First-principles data

With r2SCAN+U, we obtain for Na6Ni5Mn6O21(O2) (P1) a unit-cell volume of 450.4 Å³ and a number of formula units Z of 1.

With r2SCAN meta-GGA, we obtain for RbYF4 (P4/mmm) a unit-cell volume (6 atoms) of 96.98 Å³.

Calculations on MnCrTeSeBr (Pnma) with r2SCAN meta-GGA yield a cell volume V of 497.0 Å³ and a number of formula units Z of 4.

Calculations on CuAl6Sb2 (P-62m) with r2SCAN meta-GGA yield a unit cell volume of 174.0 Å³ and a number of atoms in the cell of 9.

Calculations on LuSbN2F2 (P-4m2) with DFT (PBE) yield a conventional cell volume of 77.32 Å³ and a number of formula units Z of 1.

Calculations on KBiF4 (P4/mmm) with r2SCAN+rVV10 yield a volume of the unit cell of 96.60 Å³, a number of atoms in the cell of 6 and a volume per atom of 16.10 Å³.

With r2SCAN meta-GGA, we obtain for NaB5C (I4/mmm) a unit-cell volume (28 atoms) of 267.4 Å³.

With SevenNet-l3i5 (machine-learned potential), we obtain for Ge2In2STe4 (Cm) a volume of the unit cell of 545.4 Å³, a number of formula units Z of 2 and a volume per atom of 30.30 Å³.

Calculations on cubic inverse perovskite Sr3GeO with MACE-MPA-0 (machine-learned potential) yield a unit cell volume (Z = 1) of 128.6 Å³.

With r2SCAN meta-GGA, we obtain for SrCuNpN3 (Cmcm) a volume of the unit cell of 348.0 Å³, a number of formula units Z of 4 and a volume per atom of 14.50 Å³.

Calculations on potassium diiodoaurate (C2/m) with DFT (PBEsol) yield a unit cell volume of 434.5 Å³ and a number of atoms in the cell of 8.

With r2SCAN+rVV10, we obtain for Al2GeSb2 (P-42m) a unit-cell volume (80 atoms) of 2228 Å³.